DFT results

MgB2O4 in C2/c, No. 15 was studied in r²SCAN, where its density equals 3.33 g/cm³, its energy above competing phases equals 34 meV/atom and its cohesive energy equals 6.36 eV/atom.
Oxygen-site hydrogen (H(O)) in B-Ta2O5 in C2/c, No. 15 (at (0.11, 0.45, 0.97), Wyckoff 8f) was studied in HSE06 (remark: further charges may be stable), where its zero phonon line (hole capture at charge 0) equals 4.33 eV, its relaxation energy (hole capture at charge 0) equals 0.75 eV, its mean phonon energy (hole capture at charge 0) equals 95 meV, its lower bound on the Huang Rhys factor (hole capture at charge 0) equals 7.9, its classical barrier to nonradiative capture (hole capture at charge 0) equals 4.27 eV and its emission peak if radiative (hole capture at charge 0) equals 3.58 eV.
Within HSE06, KSnF3 in P-1, No. 2 is found to have a computed band gap of 4.29 eV.
Rb2CaZn2S4 in C2/m, No. 12 was studied in PET-OMat-S (machine-learned potential) (remark: without LO-TO splitting), where its top optical phonon equals 314 cm⁻¹.
Within r²SCAN, Cu5Au6Ge in Cmmm, No. 65 is found to have a colour CIELAB (L*) of 84, a colour CIELAB (a*) of 3, a colour CIELAB (b*) of 8 and a colour CIELAB (C*) of 8.
F-43m CdTe(110) on R-3m RbSmS2(10-14) was studied in r2SCAN+rVV10, where its work of separation equals 0.388 J/m², its shortest distance across equals 2.58 Å and its interface dipole equals 1.04 eV.
Within r2SCAN+rVV10, C11H7ClN4O in P-1, No. 2 is found to have an elastic constant (C11) of 21.8 GPa, an elastic constant (C12) of 11.2 GPa, an elastic constant (C13) of 11.1 GPa, an elastic constant (C22) of 14.7 GPa, an elastic constant (C23) of 13.3 GPa and an elastic constant (C33) of 36.6 GPa.
a (010)-oriented VHf2NbC4 surface in C2/m, No. 12 (film thickness 6.3 Å) was studied in GAM (remark: doubtful: it includes the strain energy of another functional's geometry), where its surface energy equals 2.85 J/m².